r2SCAN run on PtRh2Mg3 in P4/mmm, #123 finished: energy above hull = 20 meV/atom, cohesive energy = 4.24 eV/atom, states at Fermi level = 0.38 per eV per atom, unenhanced Sommerfeld coefficient = 5.34 mJ/(mol K²), density = 8.79 g/cm³, formation energy with spin-orbit coupling = -0.612 eV/atom
r2SCAN+U run on VInCaF6 in P312, #149 finished: vibrational entropy (50 K) = 48.6 J/(mol K), vibrational entropy (100 K) = 107.1 J/(mol K), vibrational entropy (200 K) = 205.2 J/(mol K), vibrational entropy (298 K) = 279.0 J/(mol K), vibrational entropy (600 K) = 424.8 J/(mol K), vibrational entropy (1000 K) = 536.4 J/(mol K)
r2SCAN run on MnPdTiSe4 in Cm finished: energy above hull = 88 meV/atom, cohesive energy = 4.01 eV/atom, states at Fermi level = 0.49 per eV per atom, unenhanced Sommerfeld coefficient = 8.12 mJ/(mol K²), density = 6.17 g/cm³
r2SCAN run on amorphous Cu22.5Nb22.5Ti22.5Zr22.5Co10 (remark: a learned potential made the glass) finished: vibrational entropy at 300 K = 4.27 k_B per atom, zero-point energy = 29.0 meV/atom